La2Y4Sb3N2 (space group I4/mmm) was studied in r2SCAN+rVV10, where its number of electrons in occupied 5d states per La atom equals 2.0, its centre of gravity of the occupied La 5d states with respect to the Fermi energy equals -2.58 eV, its number of electrons in occupied 4f states per La atom equals 0.2, its centre of gravity of the occupied La 4f states with respect to the Fermi energy equals -2.30 eV, its number of electrons in occupied 4d states per Y atom equals 1.8 and its centre of gravity of the occupied Y 4d states with respect to the Fermi energy equals -2.91 eV.
Within HSE06, Cu4Si (space group I4/m) (uniaxially strained by -1% along [110]) is found to have a calculated energy band gap of 0.00 eV.
Cs3Hg2Cl7 (space group I4/mmm) was studied in HSE06, where its calculated smallest direct gap equals 2.88 eV, its calculated band gap with SOC equals 1.49 eV and its calculated spin-orbit-corrected direct band-gap energy equals 2.81 eV.
Within r2SCAN with spin–orbit coupling, TiVS3 (space group R-3) is found to have a local orbital moment on V for spin quantisation along the c axis of -0.027 μ_B.
Within r2SCAN, Y2NiSi (space group P2_1/m) is found to have a d_NN(Ni–Si) of 2.48 Å and a d_NN(Y–Ni) of 2.88 Å.
Within HSE06+D3(BJ), AuGaSeTe (space group R3m) (remark: doubtful: it relaxed to a cell whose proportions differ from the given one's by over 8%) is found to have a volume per atom of 23.7 Å³/atom.
Within r2SCAN, CaLaMg2Ge2 (space group P-3m1) is found to have an absolute value of eQV_zz/h at the lanthanum nucleus of 8.95 MHz, a La NQR frequency ν_NQR (highest line) of 1.92 MHz, an electric field gradient V_zz at Mg of 2.27 ×10²¹ V/m², an EFG asymmetry parameter η at the Mg site of 0.00, an absolute value of eQV_zz/h at the magnesium nucleus of 10.9 MHz and a Mg NQR frequency ν_NQR (highest line) of 3.28 MHz.
Pb2AlNbO6 (space group I4/m) was studied in HSE06, where its lowest q = 0 optical phonon frequency ν_opt (minus sign if imaginary) equals -29.36 cm⁻¹.